Computed values

Li8PbO6 (space group R-3), O vacancy; r2SCAN with HSE06 band edges (remark: further charges may be stable); zero-phonon line for electron capture in charge state +2: 2.07 eV; relaxation energy E_rel (electron capture, initial charge +2): 1.29 eV; average phonon energy for electron capture in charge state +2: 52 meV; lower limit on the Huang–Rhys factor for electron capture by a center of charge +2: 24.8; classical electron capture barrier for charge state +2: 0.12 eV; peak emission energy Eem for electron capture at charge +2 (if radiative): 0.79 eV
bixbyite O3Sc2, B_{i} defect; r2SCAN with HSE06 band edges (remark: further charges may be stable); zero-phonon line energy E_ZPL for capture of a hole by the defect with charge +1: 3.73 eV; reorganization energy for hole capture by the q = +1 defect: 2.00 eV; average phonon energy for hole capture in charge state +1: 65 meV; classical barrier for nonradiative hole capture in charge state +1: 0.38 eV; emission peak energy for radiative hole capture in charge state +1: 1.73 eV; emission bandwidth at room temperature for hole capture by a center of charge +1: 0.92 eV
AgAlS2 (space group P3m1), Va_{S} defect, crystallographic site 1c: x/a = 2/3, y/b = 1/3, z/c = 0.26; r2SCAN with HSE06 band edges (remark: further charges may be stable; The perfect crystal gains by a distortion that a defect or a carrier set off in another calculation, so it is probably unstable at 0 K, and these numbers are for the undistorted form); zero-phonon line energy E_ZPL for capture of a hole by the defect with charge 0: 1.57 eV; reorganization energy for hole capture by the q = 0 defect: 0.54 eV; average phonon energy for hole capture in charge state 0: 25 meV; lower bound to the Huang-Rhys S factor for hole capture at a centre in charge state 0: 21.9; classical barrier for nonradiative hole capture in charge state 0: 0.49 eV; emission peak energy for radiative hole capture in charge state 0: 1.03 eV
quartz-type GeO2, S_{O} defect; r2SCAN with HSE06 band edges (remark: further charges may be stable); zero-phonon line for electron capture in charge state +1: 3.76 eV; relaxation energy E_rel (electron capture, initial charge +1): 0.92 eV; average phonon energy for electron capture in charge state +1: 60 meV; lower limit on the Huang–Rhys factor for electron capture by a center of charge +1: 15.2; classical electron capture barrier for charge state +1: 2.22 eV; peak emission energy Eem for electron capture at charge +1 (if radiative): 2.85 eV
Al2GeSe (space group I-42d), substitutional vanadium impurity at the aluminum site; r2SCAN with HSE06 band edges; zero-phonon line energy E_ZPL for capture of a hole by the defect with charge -1: 1.56 eV; reorganization energy for hole capture by the q = -1 defect: 0.34 eV; average phonon energy for hole capture in charge state -1: 19 meV; lower bound to the Huang-Rhys S factor for hole capture at a centre in charge state -1: 17.9; classical barrier for nonradiative hole capture in charge state -1: 1.08 eV; emission peak energy for radiative hole capture in charge state -1: 1.21 eV
B10H4K4O19 (space group C2/c), Pm_{K} defect, Wyckoff position 8f (0.22, 0.39, 0.35); r2SCAN with HSE06 band edges; zero-phonon line energy E_ZPL for capture of a hole by the defect with charge +1: 4.04 eV; reorganization energy for hole capture by the q = +1 defect: 1.54 eV; average phonon energy for hole capture in charge state +1: 99 meV; classical barrier for nonradiative hole capture in charge state +1: 1.02 eV; emission peak energy for radiative hole capture in charge state +1: 2.50 eV; emission bandwidth at room temperature for hole capture by a center of charge +1: 0.94 eV
HgTe4Zn3 (space group Pmn2_1), Va_{Te} defect, on the 2a site, fractional coordinates 0, 0.16, 0.39; r2SCAN+rVV10 with HSE06 band edges (remark: further charges may be stable); zero-phonon line energy E_ZPL for capture of a hole by the defect with charge -2: 1.30 eV; reorganization energy for hole capture by the q = -2 defect: 0.62 eV; emission peak energy for radiative hole capture in charge state -2: 0.68 eV; emission bandwidth at room temperature for hole capture by a center of charge -2: 0.42 eV
olivine-type Ca2S4Si, Pm_{Ca} defect, on the 4c site with fractional coordinates (0.23, 0.25, 0.48); r2SCAN with HSE06 band edges (remark: further charges may be stable); zero-phonon line energy E_ZPL for capture of a hole by the defect with charge 0: 3.37 eV; reorganization energy for hole capture by the q = 0 defect: 0.33 eV; average phonon energy for hole capture in charge state 0: 40 meV; lower bound to the Huang-Rhys S factor for hole capture at a centre in charge state 0: 8.1; classical barrier for nonradiative hole capture in charge state 0: 7.08 eV; emission peak energy for radiative hole capture in charge state 0: 3.04 eV
cristobalite-type BO4P (space group I-4), Cl_{O} defect; r2SCAN with HSE06 band edges; zero-phonon line energy E_ZPL for capture of a hole by the defect with charge -1: 5.27 eV; reorganization energy for hole capture by the q = -1 defect: 1.42 eV; average phonon energy for hole capture in charge state -1: 96 meV; classical barrier for nonradiative hole capture in charge state -1: 2.61 eV; emission peak energy for radiative hole capture in charge state -1: 3.85 eV; emission bandwidth at room temperature for hole capture by a center of charge -1: 0.89 eV
ScAlTeO6 (space group P-31c), N on O's site; r2SCAN with HSE06 band edges; zero-phonon line energy E_ZPL for capture of a hole by the defect with charge -1: 2.91 eV; reorganization energy for hole capture by the q = -1 defect: 1.14 eV; average phonon energy for hole capture in charge state -1: 63 meV; lower bound to the Huang-Rhys S factor for hole capture at a centre in charge state -1: 18.0; classical barrier for nonradiative hole capture in charge state -1: 0.69 eV; emission peak energy for radiative hole capture in charge state -1: 1.78 eV
Na2CaZrSi2O7F2 (space group P21/c), La on Ca's site; r2SCAN with HSE06 band edges (remark: further charges may be stable); zero-phonon line energy E_ZPL for capture of a hole by the defect with charge 0: 5.21 eV; reorganization energy for hole capture by the q = 0 defect: 1.30 eV; average phonon energy for hole capture in charge state 0: 85 meV; lower bound to the Huang-Rhys S factor for hole capture at a centre in charge state 0: 15.3; classical barrier for nonradiative hole capture in charge state 0: 2.95 eV; emission peak energy for radiative hole capture in charge state 0: 3.91 eV
S3SeSi2 (space group Cm), P_{Si} defect; r2SCAN+rVV10 with HSE06 band edges; zero-phonon line for electron capture in charge state +1: 1.77 eV; relaxation energy E_rel (electron capture, initial charge +1): 0.59 eV; average phonon energy for electron capture in charge state +1: 35 meV; lower limit on the Huang–Rhys factor for electron capture by a center of charge +1: 16.7; classical electron capture barrier for charge state +1: 0.60 eV; peak emission energy Eem for electron capture at charge +1 (if radiative): 1.18 eV